compound	symmetry	functional	unit cell volume (hexagonal axes) [Å³]	number of formula units Z
AlCo₄Fe₃	R3̄m	DFT-r2SCAN	274.3	3